Calculated properties

- orthorhombic Ag2Au9Sr3 [Immm, No. 71]: r²SCAN rigidity modulus 21.0 GPa, E 58.0 GPa, ν 0.38, crystallographic density Dx 11.9 g/cm^3, B 79.1 GPa, universal anisotropic index 0.44